Crystal & Symmetry & Functional & Poisson ratio (ν) & D$_{calc}$ [g/cc] & Bulk modulus B [GPa] \\
\hline
La$_{4}$Rh$_{7}$P$_{6}$ (lanthanum rhodium phosphide) & Im-3m & r2SCAN meta-GGA & 0.37 & 8.04 & 128 \\
La2Zn3Ga4Sn & P-4m2 & r2SCAN meta-GGA & 0.29 & 7.02 & 72.9 \\